DFT results

Formula & Symmetry & Method & Result \\
\hline
Co$_3$IrPt$_4$ & Pmma, #51 & r2SCAN meta-GGA & ρ × λ (worst axis) 21.2 ×10⁻¹⁶ Ω m²; transport spin polarisation 15 % \\
BiNiO$_3$ & R3, #146 & r2SCAN+U & ρ × λ (worst axis) 112 ×10⁻¹⁶ Ω m²; transport spin polarisation 100 % \\
SrAg$_3$Bi$_2$ & C2/m, #12 & r2SCAN+rVV10 & ρ × λ (worst axis) 80.5 ×10⁻¹⁶ Ω m² \\
Y$_6$BS$_5$ & C2/m, #12 & r2SCAN meta-GGA & ρ × λ (worst axis) 19.1 ×10⁻¹⁶ Ω m² \\
Ti$_6$NbIn$_3$ & P2$_1$/m, #11 & r2SCAN meta-GGA & ρ × λ (worst axis) 52.8 ×10⁻¹⁶ Ω m²; transport spin polarisation 31 % \\
SrCoRhP2 & I-4m2 & r2SCAN meta-GGA & ρ × λ (worst axis) 31.2 ×10⁻¹⁶ Ω m² \\
Sc$_3$ZrCu$_2$ & P4mm, #99 & r2SCAN meta-GGA & ρ × λ (worst axis) 28.0 ×10⁻¹⁶ Ω m²; transport spin polarisation 8 % \\
La$_2$IrPd$_3$Ge$_4$ & P$\bar{4}$m2, #115 & r2SCAN meta-GGA & ρ × λ (worst axis) 92.4 ×10⁻¹⁶ Ω m² \\
NbTe3 & Cmcm & r2SCAN+rVV10 & ρ × λ (worst axis) 112 ×10⁻¹⁶ Ω m² \\
SrPd$_4$SbP$_2$ & P4/mmm, #123 & r2SCAN meta-GGA & ρ × λ (worst axis) 15.2 ×10⁻¹⁶ Ω m² \\
La$_2$Ge & Pnma, #62 & r2SCAN meta-GGA & ρ × λ (worst axis) 77.4 ×10⁻¹⁶ Ω m²; transport spin polarisation 26 % \\
Y3CoGe7 & Amm2 & r2SCAN meta-GGA & ρ × λ (worst axis) 60.1 ×10⁻¹⁶ Ω m² \\
Fe$_6$CoPt & R$\bar{3}$m, #166 & r2SCAN meta-GGA & ρ × λ (worst axis) 12.5 ×10⁻¹⁶ Ω m²; transport spin polarisation 81 % \\
Ti3CoTe & P21/m & r2SCAN meta-GGA & ρ × λ (worst axis) 46.6 ×10⁻¹⁶ Ω m²; transport spin polarisation -24 % \\
LaPtSn$_3$ & P2$_1$/m, #11 & r2SCAN meta-GGA & ρ × λ (worst axis) 46.4 ×10⁻¹⁶ Ω m² \\
Li$_5$MnI$_8$ & Cmmm, #65 & r2SCAN+U+rVV10 & ρ × λ (worst axis) 331 ×10⁻¹⁶ Ω m²; transport spin polarisation 100 % \\